Computed values

zircon-type YVO$_{4}$, zirconium-on-yttrium substitution by r2SCAN+rVV10, against HSE06's band edges -> donor depth below E$_{c}$ 0.89 eV, depth of the defect's deepest level from the nearer band edge 0.89 eV
BaSc$_{2}$O(BO$_{3}$)$_{2}$ (R32) by r2SCAN shifted to the HSE06 gap -> direct optical absorption onset E$_{onset}$ at 1 μm⁻¹ 6.42 eV, calculated onset–gap separation (E$_{onset}$ − E$_{gap}$) 0.71 eV, direct optical absorption onset E$_{onset}$ at 10 μm⁻¹ 7.05 eV, direct absorption coefficient at 589 nm 0.00 per μm, theoretical maximum power conversion efficiency of a 0.5 μm thick solar cell from direct absorption 0.0 %
MoNiP$_{2}$ (P6$_{3}$/mmc) by HSE06 + spin-orbit coupling -> 300 K conductivity-to-relaxation-time ratio (undoped) 230 ×10¹⁸ per Ω m s, 600 K conductivity-to-relaxation-time ratio (undoped) 230 ×10¹⁸ per Ω m s, 900 K conductivity-to-relaxation-time ratio (undoped) 230 ×10¹⁸ per Ω m s
4H-SiC–a-Si$_{0.8}$Sc$_{0.2}$O$_{1.9}$ interface by r2SCAN (remark: a learned potential made the glass) -> density of the dielectric 2.40 g/cm3, high-frequency dielectric constant of the insulator 2.38